Calculated properties

r2SCAN+rVV10 predicts that silicon monotelluride (Cmc2_1) has a Si-site V_zz of -3.07 ×10²¹ V/m², a (V_xx − V_yy)/V_zz at the Si site of 0.62, a Te-site V_zz of -58.3 ×10²¹ V/m² and a (V_xx − V_yy)/V_zz at the Te site of 0.39.
r2SCAN gives Nb14MoRu (Cmmm) a Mo-site V_zz of 4.72 ×10²¹ V/m², a (V_xx − V_yy)/V_zz at the Mo site of 0.78, a magnitude of C_Q(Mo) of 2.51 MHz, a highest pure quadrupole resonance frequency of molybdenum of 0.688 MHz, a Ru-site V_zz of -1.53 ×10²¹ V/m² and a (V_xx − V_yy)/V_zz at the Ru site of 0.25.
r2SCAN predicts that yttrium palladium zinc silicide (Y3PdZn3Si2) (P-62m) has a Zn-site V_zz of -3.94 ×10²¹ V/m², a (V_xx − V_yy)/V_zz at the Zn site of 0.41, a magnitude of C_Q(Zn) of 11.6 MHz, a highest pure quadrupole resonance frequency of zinc of 3.39 MHz, a Si-site V_zz of -3.55 ×10²¹ V/m² and a (V_xx − V_yy)/V_zz at the Si site of 0.00.
r2SCAN predicts that ZnGa5Al4 intermetallic (C2/m) has a Zn-site V_zz of 3.02 ×10²¹ V/m², a (V_xx − V_yy)/V_zz at the Zn site of 0.45, a magnitude of C_Q(Zn) of 8.90 MHz and a highest pure quadrupole resonance frequency of zinc of 2.57 MHz.